{"compound": "AcHg6 intermetallic", "space_group": "No. 123", "system": "(1 1 2) face", "method": "r2SCAN", "surface energy [J/m2]": 0.47}